Calculated properties

Cu2HgGeS2Se2 in #42 was studied in DFT-PBEsol, where its cell volume V (Z = 4) equals 673.8 Å³.

Within Stillinger-Weber (force field), cadmium mercury telluride (Cd3Hg2Te5) in #160 is found to have a volume of the unit cell (hexagonal axes) of 1016 Å³ and a number of formula units Z of 3.

Within DFT (LDA), zinc blende ZnS in #216 is found to have a unit cell volume (Z = 4) of 147.8 Å³ and a volume per atom of 18.48 Å³.

AgZn2BO4 in #31 was studied in DFT-r2SCAN, where its unit-cell volume (Z = 2) equals 167.8 Å³.

Within PET-OMAD-S+D3(BJ) (machine-learned potential), potassium lutetium telluride (KLuTe2) in #166 is found to have a cell volume (hexagonal axes) of 377.4 Å³ and a number of formula units Z of 3.

intermetallic MnInSn in #107 was studied in MACE-MPA-0 (machine-learned potential), where its cell volume V (Z = 2) equals 130.6 Å³.

Cd2ZnWO6 in P21/c was studied in DFT-PBEsol, where its conventional cell volume (20 atoms) equals 227.6 Å³ and its volume per atom equals 11.38 Å³.

Within DFT-r2SCAN, yttrium iridium platinum silicide (Y2IrPt3Si4) in #115 is found to have a conventional cell volume (10 atoms) of 168.5 Å³ and a volume per atom of 16.85 Å³.

HfSe3 (hafnium triselenide) in #11 was studied in rev-vdW-DF2, where its cell volume V equals 187.1 Å³ and its number of atoms in the cell equals 8.

lead hafnium sulfide (PbHfS3) in #62 was studied in DFT-PBEsol, where its volume of the unit cell equals 454.4 Å³ and its number of formula units Z equals 4.

intermetallic Sc4CoCu2Zn in #166 was studied in DFT-r2SCAN, where its cell volume (hexagonal axes) equals 408.2 Å³ and its number of atoms in the cell equals 24.

Within DFT-r2SCAN, KY4Th3As6Te2 in R-3m is found to have a unit cell volume (hexagonal axes) of 1343 Å³ and a number of atoms in the cell of 48.

Within MACE-MPA-0 (machine-learned potential), thallium aluminum gallium selenide (Tl2AlGaSe4) in #121 is found to have a unit-cell volume of 445.0 Å³ and a number of formula units Z of 2.

β-sodium disulfide was studied in LAK, where its unit-cell volume (8 atoms) equals 172.9 Å³.

TiSe2 (titanium diselenide) in #166 was studied in r2SCAN+rVV10, where its unit cell volume (hexagonal axes) equals 205.0 Å³, its number of formula units Z equals 3 and its volume per atom equals 22.78 Å³.

Within vdW-DF3-opt2, InOBr (indium oxybromide) in #59 is found to have a cell volume V (6 atoms) of 128.9 Å³ and a volume per atom of 21.48 Å³.